Calculated properties

| Compound | Space group | Method | p-type pinning level E_pin − E_VBM [eV] | n-type doping limit below the CBM [eV] | Larger of the doping-limit offsets E_C − E_lim(n) and E_lim(p) − E_V [eV] |
|---|---|---|---|---|---|
| Cd2Zn3Se3S2 | Cmc21, no. 36 | the study of doping limits (r2SCAN, against HSE06's band edges) | -0.36 | -0.38 | -0.36 |